Cd$_{2}$HgSeS$_{2}$ in Imm2 | HSE06 hybrid DFT | unit cell volume 321.3 Å³ | number of formula units Z 2
Ti$_{11}$CrAl$_{6}$N$_{6}$ in P31m | r2SCAN meta-GGA | unit-cell volume (24 atoms) 310.8 Å³